Calculated properties

[hybrid DFT (HSE06)] Ti3WC4 (space group I4/mmm): volume of the conventional unit cell = 159.0 Å³, number of formula units Z = 2, volume per atom = 9.939 Å³
[SevenNet-l3i5 (machine-learned potential)] HgS (space group P6_3mc): volume of the conventional unit cell = 216.8 Å³, number of atoms in the cell = 8